Computed values

crystal, symmetry, functional, remark, result
Co1 Cu1, P6_3/mmc, DFT (PBEsol), -, volume of the unit cell (4 atoms) 43.80 Å³; volume per atom 10.95 Å³
Bi1 O7 Ti8, Cmmm, r2SCAN meta-GGA, -, conventional cell volume 397.1 Å³; number of atoms in the cell 32; volume per atom 12.41 Å³
Ga1 O4 V1, I4_1/a, r2SCAN meta-GGA, -, unit cell volume 289.6 Å³; number of formula units Z 4
Ta3O7F, Cmmm, r2SCAN meta-GGA, -, unit cell volume (Z = 2) 265.1 Å³
Ag2GeTeO6, R3, r2SCAN meta-GGA, -, unit cell volume (hexagonal axes) 386.1 Å³; number of formula units Z 3; volume per atom 12.87 Å³
Ca1 K2 O4 Pb1, C2/m, r2SCAN meta-GGA, -, conventional cell volume (16 atoms) 250.9 Å³; volume per atom 15.68 Å³
Cd3 Mg1 Se4, P-43m, HSE06 hybrid DFT, -, cell volume 226.3 Å³; number of formula units Z 1; volume per atom 28.28 Å³
O2 Pb1 Sr1, P4/mmm, DFT (PBEsol), -, unit-cell volume (Z = 1) 68.47 Å³; volume per atom 17.12 Å³
Cd1 Hg4 Mg3 Se8, C2, DFT (PBEsol), -, conventional cell volume 794.7 Å³; number of formula units Z 2
Si3 Sn1, R3m, SCAN, -, "cell volume V (hexagonal axes, 12 atoms) 280.9 Å³"
Ag2PbSe2, P-3m1, rev-vdW-DF2, -, cell volume 122.7 Å³; number of atoms in the cell 5; volume per atom 24.54 Å³
O3 W1, P1, PET-OMat-S (machine-learned potential), doubtful, unit cell volume 463.4 Å³; number of atoms in the cell 28
Co2 Si3 W1, P-4m2, HISS+SOC, -, unit cell volume 78.23 Å³; number of formula units Z 1; volume per atom 13.04 Å³
Ba24 Ge7 O40 Sn1, I-4m2, r2SCANh, -, unit cell volume 2500 Å³; number of atoms in the cell 144; volume per atom 17.36 Å³
S2 Se1 Sr3, P-3m1, PET-MAD-S 1.6 (machine-learned potential), -, cell volume V (6 atoms) 172.0 Å³
BaV2O5(SeO3), Pnma, r2SCAN0, -, conventional cell volume (48 atoms) 670.6 Å³
Au1 Ga2 La1 Ru1, P4/nmm, r2SCAN+rVV10, -, cell volume 197.7 Å³; number of atoms in the cell 10; volume per atom 19.77 Å³
AuPdIn2, P3m1, DFT (PBEsol), -, volume of the unit cell (Z = 1) 78.69 Å³
I5 Mn1 W1, Ama2, r2SCAN+U+rVV10, -, volume of the unit cell (Z = 4) 1105 Å³
Ge1 Hf1 O3, Amm2, PBE+U, -, volume of the conventional unit cell (Z = 2) 142.5 Å³
Ca2 Ge1 In6 Si1, Amm2, DFT-LDA, -, cell volume 504.0 Å³; number of formula units Z 2
C5 Si3 Ti2, P3m1, PET-OMat-S (machine-learned potential), -, unit cell volume 115.9 Å³; number of atoms in the cell 10
Nb3 Re1 S4 Se4, P3m1, r2SCAN+D3(BJ), -, volume of the unit cell 243.5 Å³; number of formula units Z 1
beta-MnS, F-43m, LAK, -, cell volume V (8 atoms) 178.6 Å³
Sc2O3, Amm2, r2SCAN meta-GGA, -, unit-cell volume (10 atoms) 137.5 Å³
Ca1 Ga3 La2, P4/mmm, BLYP, -, conventional cell volume 167.0 Å³; number of atoms in the cell 6
C3 N1 Nb6, R3, DFT (PBEsol), -, "unit cell volume (hexagonal axes, Z = 3) 377.4 Å³; volume per atom 12.58 Å³"
Ir1 Li1 S1 Se1, R3m, PBE0, -, unit-cell volume (hexagonal axes) 250.7 Å³; number of atoms in the cell 12; volume per atom 20.89 Å³
S1 Se3 Ti2, Pmm2, r2SCAN+rVV10, -, conventional cell volume 260.8 Å³; number of atoms in the cell 12
Ta1 W3, Cmcm, r2SCAN meta-GGA, -, unit-cell volume (16 atoms) 261.0 Å³
MgNi2O3, C2/c, DFT (PBEsol), not the ground state, unit cell volume 215.8 Å³; number of atoms in the cell 24
Ca1 I4 K2, C2/m, PET-MAD-S 1.6 (machine-learned potential), -, unit cell volume 591.3 Å³; number of atoms in the cell 14